DFT results

| Crystal | Symmetry | Method | Calculated electronic band gap [eV] |
|---|---|---|---|
| C$_{22}$H$_{32}$N$_{4}$O$_{4}$ | P$\bar{1}$ | HSE06 | 4.31 |
| Cr5 Na1 Se8 | C2/m | r2SCAN | 0.51 |